HSE gives Ca6NiN5 (P6_3/mcm) a magnitude of the largest Ni magnetic moment within atomic spheres of 0.56 μ_B.

HSE predicts that KLiCeBr5 (C2/c) has a magnitude of the largest Ce magnetic moment within atomic spheres of 0.99 μ_B.

HSE gives NaMgSnCl6 (P-31c) a magnitude of the largest Sn magnetic moment within atomic spheres of 0.27 μ_B.

HSE predicts that RbIrO3 (Cmcm) has a magnitude of the largest Ir magnetic moment within atomic spheres of 0.49 μ_B and a magnitude of the largest O magnetic moment within atomic spheres of 0.21 μ_B.

HSE gives KOsONCl5 (P2_1/m) a magnitude of the largest Os magnetic moment within atomic spheres of 0.45 μ_B.

HSE predicts that Ca3O2(AsO4) (Cmc2_1) has a magnitude of the largest O magnetic moment within atomic spheres of 0.46 μ_B.

HSE predicts that InIrO4 (P2/c) has a magnitude of the largest Ir magnetic moment within atomic spheres of 0.81 μ_B and a magnitude of the largest O magnetic moment within atomic spheres of 0.19 μ_B.

HSE predicts that Ti3Te5 (P-1) has a magnitude of the largest Ti magnetic moment within atomic spheres of 0.86 μ_B.

HSE predicts that FrGdMo2O8 (P2/c) has a magnitude of the largest Gd magnetic moment within atomic spheres of 6.88 μ_B.

HSE gives BaMgNiF7 (P2_1/c) a magnitude of the largest Ni magnetic moment within atomic spheres of 0.85 μ_B.

HSE predicts that Na2CaFeCl6 (P1) has a magnitude of the largest Fe magnetic moment within atomic spheres of 3.63 μ_B.

HSE gives Cs4Na3CeF12 (Im-3m) a magnitude of the largest F magnetic moment within atomic spheres of 0.17 μ_B.

HSE predicts that Ba6Mn5O16 (Cmce) has a magnitude of the largest Mn magnetic moment within atomic spheres of 2.58 μ_B.

HSE predicts that Y2Co2SnSiC (Cm) has a magnitude of the largest Co magnetic moment within atomic spheres of 1.41 μ_B.

HSE gives Na6IrO6(O2) (P-1) a magnitude of the largest Ir magnetic moment within atomic spheres of 0.83 μ_B and a magnitude of the largest O magnetic moment within atomic spheres of 0.31 μ_B.

HSE predicts that Rb2Nb(IO3)6 (R-3) has a magnitude of the largest Nb magnetic moment within atomic spheres of 0.45 μ_B.

HSE predicts that Rb2CaNiF6 (Fm-3m) has a magnitude of the largest Ni magnetic moment within atomic spheres of 1.77 μ_B.

HSE predicts that KNiAsCl6 (P312) has a magnitude of the largest Ni magnetic moment within atomic spheres of 1.70 μ_B.

HSE predicts that Ni(OH)Cl (R3m) has a magnitude of the largest Ni magnetic moment within atomic spheres of 1.70 μ_B and a magnitude of the largest Cl magnetic moment within atomic spheres of 0.12 μ_B.

HSE gives BaTi6O11 (Cmc2_1) a magnitude of the largest Ti magnetic moment within atomic spheres of 0.67 μ_B.

HSE gives TlMn2In2Cl7 (C2/m) a magnitude of the largest Mn magnetic moment within atomic spheres of 4.43 μ_B.

HSE gives CaRhF6 (R-3) a magnitude of the largest Rh magnetic moment within atomic spheres of 0.63 μ_B.

HSE predicts that Ca4Mg4O(PO4)4F3 (C2) has a magnitude of the largest O magnetic moment within atomic spheres of 0.76 μ_B.

HSE gives CaCo2(PO4)2 (C2/c) a magnitude of the largest Co magnetic moment within atomic spheres of 2.64 μ_B.

HSE gives C13H14CuN2O6 (P-1) a magnitude of the largest Cu magnetic moment within atomic spheres of 0.71 μ_B.

HSE gives Tl2NiTiO6 (C2/m) a magnitude of the largest Ni magnetic moment within atomic spheres of 1.71 μ_B.

HSE predicts that BaCaVF6 (P-31c) has a magnitude of the largest V magnetic moment within atomic spheres of 2.29 μ_B.

HSE gives TlCaCeBr6 (P-31c) a magnitude of the largest Ce magnetic moment within atomic spheres of 0.99 μ_B.

HSE gives Ni2MnPtO8 (P2/m) a magnitude of the largest Mn magnetic moment within atomic spheres of 2.72 μ_B, a magnitude of the largest Ni magnetic moment within atomic spheres of 0.84 μ_B, a magnitude of the largest Pt magnetic moment within atomic spheres of 0.28 μ_B and a magnitude of the largest O magnetic moment within atomic spheres of 0.26 μ_B.

HSE predicts that Sr5Ca3Mn7FeO24 (Cm) has a magnitude of the largest Fe magnetic moment within atomic spheres of 3.45 μ_B and a magnitude of the largest Mn magnetic moment within atomic spheres of 2.66 μ_B.

HSE predicts that Ra2CrF6 (Cmce) has a magnitude of the largest Cr magnetic moment within atomic spheres of 3.08 μ_B.

HSE predicts that Rb5UO6 (C2/m) has a magnitude of the largest O magnetic moment within atomic spheres of 0.15 μ_B.